First-principles data

At the PET-OMat-S (machine-learned potential) level, Sc2InN (C2/m, monoclinic) shows a cell volume (8 atoms) of 138.9 Å³ and a volume per atom of 17.37 Å³.